Compound, Symmetry, Case, Theory, Result
UCo4Sn, F-43m, -, DFT-LDA, density of states within about 0.4 eV of the Fermi level 1.322 states/eV per atom
MgPd7As2Te2, I4/mmm, "neutral As-on-Pd antisite defect (12-fold site), 24-atom cell", GGA-PBEsol, density of states within about 0.4 eV of the Fermi level 0.390 states/eV per atom
Ti3Co2Si3, Cmcm, -, GGA-PBEsol, density of states within about 0.4 eV of the Fermi level 0.789 states/eV per atom
YFe2Al2, I4/mmm, spins alternating (110) planes, r²SCAN, density of states within about 0.4 eV of the Fermi level 0.677 states/eV per atom; largest spin moment on one atom 2.444 μB; energy relative to the ferromagnetic start -23.04 meV per Fe atom